DFT results

When rutile GeO2 in #136 is calculated with GGA-PBE, the unit cell volume is 58.54 Å³, the number of atoms in the cell is 6 and the volume per atom is 9.757 Å³. We ran r²SCAN on Ti3NbMo2C6 in C2/m and found that its cell volume is 248.2 Å³ and its number of atoms in the cell is 24. When Na2AgO2 in #71 is calculated with r²SCAN, the unit cell volume is 146.4 Å³ and the number of formula units Z is 2. When Sc7In3N2 in #139 is calculated with r²SCAN, the unit-cell volume is 466.3 Å³ and the number of formula units Z is 2.